crystal, space group, method, result, measured
rhombohedral tungsten diboride (WB2), R-3m, r2SCAN meta-GGA, energy above hull 18 meV/atom; cohesive energy 7.13 eV/atom; states at Fermi level 0.11 per eV per atom; unenhanced Sommerfeld coefficient 0.75 mJ/(mol K²); density 11.92 g/cm³; formation energy with spin-orbit coupling -0.339 eV/atom, WB2 (hexagonal): density = 12.75 g/cm³
rhombohedral ScZn3Cs2F12, R-3m, r2SCAN meta-GGA, energy above hull 0.0 meV/atom; cohesive energy 4.12 eV/atom; states at Fermi level 0.20 per eV per atom; unenhanced Sommerfeld coefficient 8.5 mJ/(mol K²); density 4.26 g/cm³, -
monoclinic Ag3SrSb2, C2/m, r2SCAN+rVV10, energy above hull 36 meV/atom; cohesive energy 3.24 eV/atom; states at Fermi level 0.25 per eV per atom; unenhanced Sommerfeld coefficient 3.54 mJ/(mol K²); density 7.44 g/cm³; formation energy with spin-orbit coupling -0.399 eV/atom, -
rhombohedral GaAg6Ca2, R-3m, r2SCAN meta-GGA, energy above hull 40 meV/atom; cohesive energy 2.92 eV/atom; states at Fermi level 0.31 per eV per atom; unenhanced Sommerfeld coefficient 6.66 mJ/(mol K²); density 7.10 g/cm³, -
LiEuYS3, C2/m, r2SCAN meta-GGA, energy above hull 4 meV/atom; cohesive energy 5.02 eV/atom; states at Fermi level 0.25 per eV per atom; unenhanced Sommerfeld coefficient 3.54 mJ/(mol K²); density 4.36 g/cm³, -
tetragonal Pt12MnSb3, P4/mmm, r2SCAN meta-GGA, energy above hull 88 meV/atom; cohesive energy 5.18 eV/atom; states at Fermi level 0.41 per eV per atom; unenhanced Sommerfeld coefficient 15.2 mJ/(mol K²); density 17.62 g/cm³; formation energy with spin-orbit coupling -0.208 eV/atom, -
tetragonal Be12Pt, I4/mmm, r2SCAN meta-GGA, energy above hull 130 meV/atom; cohesive energy 4.04 eV/atom; states at Fermi level 0.13 per eV per atom; unenhanced Sommerfeld coefficient 3.9 mJ/(mol K²); density 4.61 g/cm³; formation energy with spin-orbit coupling -0.091 eV/atom, density = 4.521 g/cm³ (X-ray density)
orthorhombic Rh5Ge3, Pbam, r2SCAN meta-GGA, energy above hull 25 meV/atom; cohesive energy 5.33 eV/atom; states at Fermi level 0.61 per eV per atom; unenhanced Sommerfeld coefficient 11.52 mJ/(mol K²); density 10.72 g/cm³, density = 11 g/cm³ (calculated from X-ray cell)
cubic RhBa2SbO6, Fm-3m, r2SCAN meta-GGA, energy above hull 31 meV/atom; cohesive energy 4.99 eV/atom; states at Fermi level 0.19 per eV per atom; unenhanced Sommerfeld coefficient 4.4 mJ/(mol K²); density 7.36 g/cm³; formation energy with spin-orbit coupling -2.076 eV/atom, -
orthorhombic Co2YSiC, Cmcm, r2SCAN meta-GGA, energy above hull 0.0 meV/atom; cohesive energy 5.73 eV/atom; states at Fermi level 0.33 per eV per atom; unenhanced Sommerfeld coefficient 3.95 mJ/(mol K²); density 6.38 g/cm³, -
orthorhombic PtCoMnTi, Pmmm, r2SCAN meta-GGA, energy above hull 52 meV/atom; cohesive energy 5.16 eV/atom; states at Fermi level 0.51 per eV per atom; unenhanced Sommerfeld coefficient 4.76 mJ/(mol K²); density 10.64 g/cm³; formation energy with spin-orbit coupling -0.576 eV/atom, -
cubic ZnRhNiMn, F-43m, r2SCAN meta-GGA, energy above hull 8 meV/atom; cohesive energy 4.06 eV/atom; states at Fermi level 0.35 per eV per atom; unenhanced Sommerfeld coefficient 3.28 mJ/(mol K²); density 9.14 g/cm³, -
Au2GaSn8, C2/m, r2SCAN meta-GGA, energy above hull 126 meV/atom; cohesive energy 3.20 eV/atom; states at Fermi level 0.40 per eV per atom; unenhanced Sommerfeld coefficient 10.2 mJ/(mol K²); density 8.16 g/cm³; formation energy with spin-orbit coupling 0.052 eV/atom, -
cubic Ag2Li3Ge3, Pn-3m, r2SCAN meta-GGA, energy above hull 127 meV/atom; cohesive energy 2.88 eV/atom; states at Fermi level 0.18 per eV per atom; unenhanced Sommerfeld coefficient 3.44 mJ/(mol K²); density 5.82 g/cm³, -
monoclinic Cu3Pd4Mn2, C2/m, r2SCAN meta-GGA, energy above hull 29 meV/atom; cohesive energy 4.13 eV/atom; states at Fermi level 0.27 per eV per atom; unenhanced Sommerfeld coefficient 5.76 mJ/(mol K²); density 9.74 g/cm³, -
orthorhombic Ga2AgSr2, Amm2, r2SCAN meta-GGA, energy above hull 123 meV/atom; cohesive energy 2.78 eV/atom; states at Fermi level 0.47 per eV per atom; unenhanced Sommerfeld coefficient 5.50 mJ/(mol K²); density 5.26 g/cm³, -
orthorhombic AgPd14Rh, Amm2, r2SCAN meta-GGA, energy above hull 41 meV/atom; cohesive energy 4.08 eV/atom; states at Fermi level 1.11 per eV per atom; unenhanced Sommerfeld coefficient 41.8 mJ/(mol K²); density 11.71 g/cm³, -
La3Ge3Si2, Cmcm, r2SCAN meta-GGA, energy above hull 82 meV/atom; cohesive energy 4.83 eV/atom; states at Fermi level 0.49 per eV per atom; unenhanced Sommerfeld coefficient 9.20 mJ/(mol K²); density 5.92 g/cm³, -
Mn2NiSb6, P-31m, r2SCAN meta-GGA, energy above hull 144 meV/atom; cohesive energy 2.97 eV/atom; states at Fermi level 0.43 per eV per atom; unenhanced Sommerfeld coefficient 9.09 mJ/(mol K²); density 7.11 g/cm³; formation energy with spin-orbit coupling -0.033 eV/atom, -
monoclinic FeAg2K3Cl9, C2/m, r2SCAN+U+rVV10, energy above hull 21 meV/atom; states at Fermi level 0.12 per eV per atom; unenhanced Sommerfeld coefficient 4.3 mJ/(mol K²); density 3.14 g/cm³, -
CaAgAl, P-6m2, r2SCAN meta-GGA, energy above hull 56 meV/atom; cohesive energy 3.13 eV/atom; states at Fermi level 0.50 per eV per atom; unenhanced Sommerfeld coefficient 3.51 mJ/(mol K²); density 4.23 g/cm³, -
tetragonal PdCoSi, P4/nmm, r2SCAN meta-GGA, energy above hull 54 meV/atom; cohesive energy 4.95 eV/atom; states at Fermi level 0.62 per eV per atom; unenhanced Sommerfeld coefficient 4.38 mJ/(mol K²); density 8.55 g/cm³, -
cubic Ga6FeY2, Fm-3m, r2SCAN meta-GGA, energy above hull 23 meV/atom; cohesive energy 3.86 eV/atom; states at Fermi level 0.32 per eV per atom; unenhanced Sommerfeld coefficient 6.75 mJ/(mol K²); density 6.66 g/cm³, -
orthorhombic CsCuCmS3, Cmcm, r2SCAN+rVV10, energy above hull 27 meV/atom; cohesive energy 4.51 eV/atom; states at Fermi level 0.51 per eV per atom; unenhanced Sommerfeld coefficient 1.46 ×10⁻⁴ k_B/K per atom; density 5.68 g/cm³; net moment 6 μB per formula unit, -
orthorhombic Nb2TaTi2B6, Cmmm, r2SCAN meta-GGA, energy above hull 26 meV/atom; cohesive energy 7.04 eV/atom; states at Fermi level 0.19 per eV per atom; unenhanced Sommerfeld coefficient 5.0 mJ/(mol K²); density 7.64 g/cm³; formation energy with spin-orbit coupling -0.919 eV/atom, -
monoclinic GaAu2Te3, Cc, r2SCAN+rVV10, energy above hull 67 meV/atom; cohesive energy 3.16 eV/atom; states at Fermi level 0.38 per eV per atom; unenhanced Sommerfeld coefficient 5.46 mJ/(mol K²); density 7.95 g/cm³; formation energy with spin-orbit coupling -0.126 eV/atom, -
trigonal In2Rh3Mn, P-3m1, r2SCAN meta-GGA, energy above hull 0.0 meV/atom; cohesive energy 4.60 eV/atom; states at Fermi level 0.22 per eV per atom; unenhanced Sommerfeld coefficient 3.06 mJ/(mol K²); density 10.47 g/cm³, -
rhombohedral Bi2SbTe, R-3m, r2SCAN+rVV10, energy above hull 84 meV/atom; cohesive energy 2.64 eV/atom; states at Fermi level 0.73 per eV per atom; unenhanced Sommerfeld coefficient 6.88 mJ/(mol K²); density 8.57 g/cm³; formation energy with spin-orbit coupling -0.037 eV/atom, -
monoclinic AuYSi2, P21/m, r2SCAN meta-GGA, energy above hull 95 meV/atom; cohesive energy 4.82 eV/atom; states at Fermi level 0.16 per eV per atom; unenhanced Sommerfeld coefficient 1.48 mJ/(mol K²); density 7.50 g/cm³; formation energy with spin-orbit coupling -0.621 eV/atom, -
monoclinic In2ZnPd8, C2/m, r2SCAN meta-GGA, energy above hull 65 meV/atom; cohesive energy 3.98 eV/atom; states at Fermi level 0.35 per eV per atom; unenhanced Sommerfeld coefficient 9.1 mJ/(mol K²); density 11.06 g/cm³, -
tetragonal Ga2Pd4MgY, P4/mmm, r2SCAN meta-GGA, energy above hull 84 meV/atom; cohesive energy 4.22 eV/atom; states at Fermi level 0.46 per eV per atom; unenhanced Sommerfeld coefficient 8.64 mJ/(mol K²); density 8.58 g/cm³, -
tetragonal La5Ge2Sb, I4/mcm, r2SCAN meta-GGA, energy above hull 25 meV/atom; cohesive energy 4.70 eV/atom; states at Fermi level 0.77 per eV per atom; unenhanced Sommerfeld coefficient 14.56 mJ/(mol K²); density 6.39 g/cm³; formation energy with spin-orbit coupling -0.956 eV/atom, -